Calculated properties

DFT-r2SCAN run on orthorhombic Cs4AgI3 in Cmmm, P = 2 GPa finished: maximum first-shell bond length around silver = 3.628 Å, change in cell volume = -14.55 %